ordered CdS0.8Te0.2 (R3m, No. 160) was studied in rMS-RPBEl, where its calculated band gap equals 0.16 eV. As measured, CdS0.8Te0.2 (alloy, wurtzite, P63mc) has an optical gap of 2.0 eV (film, direct allowed transition, optical transmission).